Computed values

compound, space group, case, measured, functional, linear specific heat coefficient γ [mJ/(mol K²)]
WTa2V3C6, "P4mm, No. 99", -, -, PBEsol+DMFT, 15.04
Y2Mn2Ga2Si, C2/m, -, -, PBEsol+DMFT, 15.183
Ta3NbSb4O4, P1, -, -, PBEsol+DMFT, 11.98
Ti4CSb2, I4/mmm, "(001) surface, 7.0 Å film", -, PBEsol+DMFT, 24.213
rock-salt TiN, "Fm-3m, No. 225", -2.4% isotropic strain within the (111) plane, "unstrained TiN (B1, Fm-3m): Sommerfeld coefficient 3.3 mJ/(mol K²) (low-temperature specific heat)", PBEsol+DMFT, 2.192
V3Fe5, R32, -, -, PBEsol+DMFT, 64.624
ZrTiNbN3, C2/c, -, -, PBEsol+DMFT, 6.726
Co2NiSi2, R3m, -, -, PBEsol+DMFT, 7.285
AgRh2La2, "P2/m, No. 10", -2.4% isotropic strain within the (001) plane, -, PBEsol+DMFT, 6.830
Al3PtTi2, "P3m1, No. 156", -, -, PBEsol+DMFT, 7.794
Mn4TiSc, "F-43m, No. 216", -3% isotropic strain within the (111) plane, -, PBEsol+DMFT, 34.482
VZrHfSe6, "P312, No. 149", -, -, PBEsol+DMFT, 48.483
Mo2VSi3C6, "P3m1, No. 156", -, -, PBEsol+DMFT, 14.26
HfVCS, P-6m2, on the lattice of HfNbCS, -, PBEsol+DMFT, 8.100
AgRhHf4, "P4/mmm, No. 123", -, -, PBEsol+DMFT, 8.382
CuCoRuTi3, "I4/mmm, No. 139", +0.75% isotropic strain within the (001) plane, -, PBEsol+DMFT, 22.284